DFT results

Calculations on C₂₄H₁₄N₂O₂S₂ (space group P2₁/c, No. 14) with HSE06+D3 yield a volume of the conventional unit cell of 918.0 Å³ and a number of formula units Z of 2. Calculations on Ta₃Ru (space group P4/mmm, No. 123) with DFT-HSE06 yield a volume of the conventional unit cell (4 atoms) of 67.06 Å³. Calculations on MgTaPd₆ (space group P4/mmm, No. 123) with DFT-r2SCAN yield a volume of the conventional unit cell (8 atoms) of 121.5 Å³. Calculations on SrHF (space group Pnma) with DFT-r2SCAN yield a volume of the conventional unit cell of 196.6 Å³ and a number of atoms in the cell of 12.